| Crystal | Symmetry | System | Functional | Remark | Surface energy σ [J m⁻²] |
|---|---|---|---|---|---|
| (100) monoclinic CaZrSiO5 surface | C2/c, #15 | outermost layer O, subsurface O and CaZrSiO | r²SCAN | - | 0.88 |
| (101) tetragonal Rh2Ga9 surface | I4/m, #87 | - | r²SCAN | - | 0.47 |
| (021) orthorhombic Nb2Fe2CoSi surface | Cmcm, #63 | - | r²SCAN | - | 2.75 |
| (201) monoclinic Be2Si2SbAs3 surface | C2, #5 | - | r²SCAN | - | 0.94 |
| Ba2OTe | P4/nmm | (101) surface, ending in Te over Ba | r²SCAN+rVV10 | - | 0.80 |
| (105) tetragonal TbRh2Ge2 surface | I4/mmm, #139 | - | r²SCAN | - | 1.38 |
| NZP (NaZr2(PO4)3) | - | (11-26) surface plane | r²SCAN | perhaps lowered by a distortion | 1.05 |
| (100) orthorhombic Ba4CaPdSi8B4O28 surface | Fmm2, #42 | - | r²SCAN | - | 1.04 |
| (100) dittmarite-type KMgPO4·H2O surface | - | outermost layer O, subsurface H | r²SCAN | - | 0.65 |
| (010) monoclinic Sr2SiO4 surface | P21/m, #11 | 14.2 Å film | r²SCAN | - | 0.72 |
| (110) tetragonal MnCu2 surface | I4/mmm, #139 | - | r²SCAN | - | 1.60 |
| (230) orthorhombic MgCdZn2O4 surface | Pmn21, #31 | - | r²SCAN | - | 1.14 |
| (10-10) hexagonal NbFeB surface | P-62m, #189 | - | r²SCAN | - | 3.38 |
| (10-15) trigonal Mo2Te3Se surface | P3m1, #156 | - | r²SCAN+rVV10 | may be polar | 0.88 |
| (110) cubic Ti2MoPd surface | Fm-3m, #225 | 6.6 Å film | r²SCAN | - | 2.38 |
| (100) orthorhombic LuNiGa4 surface | Cmcm, #63 | outermost layer LuNiGa4, subsurface LuNiGa4 | r²SCAN | - | 1.23 |
| Hf6NiAl2 | P-62m | (0001) surface, no spin | r²SCAN | - | 2.15 |
| BaHgS2 | Pa-3 | (210) surface | r²SCAN+rVV10 | - | 0.60 |
| (102) tetragonal MgHg2CdTe4 surface | I-42m, #121 | outermost layer MgHg2CdTe4, subsurface MgHg2CdTe4 | r²SCAN+rVV10 | - | 0.33 |
| (11-20) rhombohedral YAgAl4Ge2 surface | R-3m, #166 | 6.3 Å film | GGA-PBEsol | - | 1.09 |
| CsNaPdP2 | Cmcm | (350) surface | r²SCAN+rVV10 | - | 0.42 |
| montroydite (HgO) | Pnma | (021) surface | r²SCAN+D4 | - | 0.41 |
| (511) cubic RuPS surface | P213, #198 | - | r²SCAN+rVV10 | - | 1.08 |
| (10-13) hexagonal CaAuAs surface | P63/mmc, #194 | - | r²SCAN+rVV10 | - | 0.95 |
| (341) tetragonal TaMo4 surface | I4/m, #87 | - | r²SCAN | - | 3.20 |
| (102) tetragonal Be13Si3B6C2 surface | P-4m2, #115 | - | r²SCAN | may be polar | 1.64 |
| (110) tetragonal Ta2VO6 surface | P42/mnm, #136 | - | r²SCAN | - | 1.15 |
| (101) tetragonal YCuOTe surface | P4/nmm, #129 | outermost layer Y, subsurface CuO | r²SCAN | - | 0.68 |
| (001) triclinic LiMo3O4(PO4)3 surface | P-1, #2 | outermost layer O, subsurface O | r²SCAN+U | - | 0.59 |
| (0001) ilmenite NaSbO3 surface | R-3, #148 | - | r²SCAN | - | 0.35 |
| (100) orthorhombic SrAl4O7 surface | Pmn21, #31 | outermost layer half a layer of SrO, subsurface Al | r²SCAN | - | 1.50 |
| MgS2O6Cl2 | P-3 | (0001) surface | r²SCAN+rVV10 | - | 0.05 |